{"compound": "Tl3BiCl6", "space_group": "P21/c", "method": "a fit to the RPA's screening (on r²SCAN's bands)", "inverse range of the screening [Å⁻¹]": 1.17}
{"compound": "Cs2Se3", "space_group": "Cmc21", "method": "a fit to the RPA's screening (on r²SCAN's bands)", "inverse range of the screening [Å⁻¹]": 1.14}
{"compound": "K2LiAlP2", "space_group": "Ibam", "method": "a fit to the RPA's screening (on r²SCAN's bands)", "inverse range of the screening [Å⁻¹]": 1.17}
{"compound": "Sn2TeI2", "space_group": "R-3m", "method": "a fit to the RPA's screening (on r²SCAN's bands)", "inverse range of the screening [Å⁻¹]": 1.12}
{"compound": "Hg2As2PI", "space_group": "C2/c", "method": "a fit to the RPA's screening (on r²SCAN's bands)", "inverse range of the screening [Å⁻¹]": 1.22}
{"compound": "RbHTe", "space_group": "Pmc21", "method": "a fit to the RPA's screening (on r²SCAN's bands)", "inverse range of the screening [Å⁻¹]": 1.11}
{"compound": "Cd2Br3", "space_group": "P-3m1", "method": "a fit to the RPA's screening (on r²SCAN's bands)", "inverse range of the screening [Å⁻¹]": 1.16}
{"compound": "LiGaSnSe4", "space_group": "I-4", "method": "a fit to the RPA's screening (on r²SCAN's bands)", "inverse range of the screening [Å⁻¹]": 1.17}
{"compound": "LiCaP", "space_group": "P63/mmc", "method": "a fit to the RPA's screening (on r²SCAN's bands)", "inverse range of the screening [Å⁻¹]": 1.21}
{"compound": "bismoclite (BiOCl)", "space_group": "P4/nmm", "method": "a fit to the RPA's screening (on r²SCAN's bands)", "inverse range of the screening [Å⁻¹]": 1.30}
{"compound": "Ruddlesden-Popper Ba2PbO4", "space_group": "I4/mmm", "method": "a fit to the RPA's screening (on r²SCAN's bands)", "inverse range of the screening [Å⁻¹]": 1.34}